Computed values

| Compound | Symmetry | Functional | Remark | Result |
|---|---|---|---|---|
| magnesium zinc cobalt oxide MgZn4Co6O16 | Cm, monoclinic | r²SCAN+U shifted to the HSE06 gap | - | computed onset above band gap 0.29 eV; onset of direct absorption at 10 per μm 2.39 eV; direct absorption at 589 nm 2.3 per μm; efficiency of an ideal solar cell 0.5 μm thick by direct absorption 22.4 % |
| C13H11ClN2OPt | P-1, triclinic | r²SCAN+rVV10 shifted to the HSE06 gap | - | computed onset above band gap 0.12 eV; onset of direct absorption at 10 per μm 2.14 eV; efficiency of an ideal solar cell 0.5 μm thick by direct absorption 24.5 % |
| Cu2ZnSnSe3S | P1, triclinic | r²SCAN shifted to the HSE06 gap | - | computed onset above band gap 0.04 eV; onset of direct absorption at 10 per μm 1.80 eV; direct absorption at 589 nm 27 per μm; efficiency of an ideal solar cell 0.5 μm thick by direct absorption 29.0 % |
| Gd2GeI2 | P-3m1 | r²SCAN+rVV10 shifted to the HSE06 gap | - | computed onset above band gap 0.29 eV; onset of direct absorption at 10 per μm 0.87 eV; direct absorption at 589 nm 22 per μm; efficiency of an ideal solar cell 0.5 μm thick by direct absorption 12.2 % |
| RbPt2Se3 | R-3m | r²SCAN+rVV10 shifted to the HSE06 gap | - | computed onset above band gap 0.06 eV; onset of direct absorption at 10 per μm 2.07 eV; direct absorption at 589 nm 12 per μm; efficiency of an ideal solar cell 0.5 μm thick by direct absorption 26.6 % |
| delta-GaSe | P63mc | r²SCAN+rVV10 shifted to the HSE06 gap | - | computed onset above band gap 0.25 eV; onset of direct absorption at 10 per μm 3.56 eV; direct absorption at 589 nm 0.98 per μm; efficiency of an ideal solar cell 0.5 μm thick by direct absorption 17.7 % |
| ZnFeAs2O7 | P21/c | r²SCAN+U shifted to the HSE06 gap | - | computed onset above band gap 1.84 eV; onset of direct absorption at 10 per μm 5.12 eV; direct absorption at 589 nm 0.00 per μm; efficiency of an ideal solar cell 0.5 μm thick by direct absorption 1.0 % |
| Ag6V2O5(AsO4)2 | C2/c, monoclinic | r²SCAN shifted to the HSE06 gap | - | computed onset above band gap 0.12 eV; onset of direct absorption at 10 per μm 3.33 eV; direct absorption at 589 nm 0.00 per μm; efficiency of an ideal solar cell 0.5 μm thick by direct absorption 7.5 % |
| ordered K1.5Na0.5CuH3 | P-3m1, trigonal | r²SCAN shifted to the HSE06 gap | - | computed onset above band gap 0.39 eV; onset of direct absorption at 10 per μm 3.77 eV; direct absorption at 589 nm 0.00 per μm; efficiency of an ideal solar cell 0.5 μm thick by direct absorption 4.8 % |
| lanthanum gallium selenide LaGaSe2 | P21/m, monoclinic | r²SCAN+rVV10 shifted to the HSE06 gap | - | computed onset above band gap 1.15 eV; onset of direct absorption at 10 per μm 1.72 eV; direct absorption at 589 nm 18 per μm; efficiency of an ideal solar cell 0.5 μm thick by direct absorption 3.4 % |
| cesium beryllium vanadium selenide CsBeVSe3 | Cmcm, orthorhombic | r²SCAN+rVV10 shifted to the HSE06 gap | - | computed onset above band gap 0.09 eV; onset of direct absorption at 10 per μm 1.43 eV; direct absorption at 589 nm 4.7 per μm; efficiency of an ideal solar cell 0.5 μm thick by direct absorption 30.6 % |
| IrAsS | Pca21, orthorhombic | r²SCAN shifted to the HSE06 gap | - | computed onset above band gap 0.82 eV; onset of direct absorption at 10 per μm 3.12 eV; direct absorption at 589 nm 0.00 per μm; efficiency of an ideal solar cell 0.5 μm thick by direct absorption 2.7 % |
| MgMnTe4 | P21/c | r²SCAN+rVV10 shifted to the HSE06 gap | - | computed onset above band gap 0.33 eV; onset of direct absorption at 10 per μm 1.90 eV; direct absorption at 589 nm 22 per μm; efficiency of an ideal solar cell 0.5 μm thick by direct absorption 23.7 % |
| gold chromium sulfide AuCrS2 | R-3m, rhombohedral | r²SCAN shifted to the HSE06 gap | - | computed onset above band gap 0.80 eV; onset of direct absorption at 10 per μm 2.79 eV; direct absorption at 589 nm 0.00 per μm; efficiency of an ideal solar cell 0.5 μm thick by direct absorption 6.3 % |
| KCr5S8 | C2/m | r²SCAN shifted to the HSE06 gap | - | computed onset above band gap 0.35 eV; onset of direct absorption at 10 per μm 2.54 eV; direct absorption at 589 nm 0.00 per μm; efficiency of an ideal solar cell 0.5 μm thick by direct absorption 14.7 % |
| thallium cerium bromide Tl2CeBr6 | R-3, rhombohedral | r²SCAN+rVV10 shifted to the HSE06 gap | - | computed onset above band gap 0.17 eV; onset of direct absorption at 10 per μm 2.78 eV; direct absorption at 589 nm 0.00 per μm; efficiency of an ideal solar cell 0.5 μm thick by direct absorption 11.5 % |
| rubidium strontium cobalt bromide RbSrCo2Br8 | P-1, triclinic | r²SCAN+U+rVV10 shifted to the HSE06 gap | - | computed onset above band gap 0.01 eV; onset of direct absorption at 10 per μm 1.34 eV; direct absorption at 589 nm 5.9 per μm; efficiency of an ideal solar cell 0.5 μm thick by direct absorption 30.3 % |
| thallium dysprosium bismuth selenide Tl3DyBi2Se6 | C2/m, monoclinic | r²SCAN+rVV10 shifted to the HSE06 gap | 4f levels left out | computed onset above band gap 0.67 eV; onset of direct absorption at 10 per μm 2.22 eV; direct absorption at 589 nm 7.6 per μm; efficiency of an ideal solar cell 0.5 μm thick by direct absorption 14.7 % |
| SnSiS3 | P21/c | r²SCAN+rVV10 shifted to the HSE06 gap | - | computed onset above band gap 0.11 eV; onset of direct absorption at 10 per μm 3.27 eV; direct absorption at 589 nm 0.00 per μm; efficiency of an ideal solar cell 0.5 μm thick by direct absorption 10.5 % |
| Ba2Ag2ZnO2Se2 | I4/mmm, tetragonal | r²SCAN shifted to the HSE06 gap | - | computed onset above band gap 0.06 eV; onset of direct absorption at 10 per μm 3.40 eV; direct absorption at 589 nm 2.4 per μm; efficiency of an ideal solar cell 0.5 μm thick by direct absorption 28.2 % |
| Sr3SnSe4 | P4/mmm | r²SCAN+rVV10 shifted to the HSE06 gap | - | computed onset above band gap 0.02 eV; onset of direct absorption at 10 per μm 1.84 eV; direct absorption at 589 nm 22 per μm; efficiency of an ideal solar cell 0.5 μm thick by direct absorption 30.4 % |
| Sr2YAgS4 | P2/m | r²SCAN shifted to the HSE06 gap | - | computed onset above band gap 1.18 eV; onset of direct absorption at 10 per μm 3.82 eV; direct absorption at 589 nm 0.00 per μm; efficiency of an ideal solar cell 0.5 μm thick by direct absorption 3.1 % |
| Tl2HgGeTe4 | I-42m, tetragonal | r²SCAN+rVV10 shifted to the HSE06 gap | - | computed onset above band gap 0.47 eV; onset of direct absorption at 10 per μm 1.55 eV; direct absorption at 589 nm 20 per μm; efficiency of an ideal solar cell 0.5 μm thick by direct absorption 7.5 % |
| La4Te3S4 | C2/m, monoclinic | r²SCAN+rVV10 shifted to the HSE06 gap | - | computed onset above band gap 0.06 eV; onset of direct absorption at 10 per μm 2.54 eV; direct absorption at 589 nm 0.00 per μm; efficiency of an ideal solar cell 0.5 μm thick by direct absorption 12.5 % |